Cr6B (space group Cmcm) / DFT (r2SCAN) / V/N: 11.5 A^3/atom